Computed values

In experiments on CuAlO2 (R-3m), the linear thermal expansion coefficient is 4.1 10⁻⁶/K (delafossite, along c). We ran r²SCAN on 3R-CuAlO2 and found that its orientationally averaged coefficient of linear thermal expansion αL at 300 K from fully quasiharmonic r²SCAN calculations is 6.6 ×10⁻⁶ K⁻¹ and its percentage of the positive CTE contribution offset by negative-Grüneisen modes at 300 K (r2SCAN) is 0.00 %.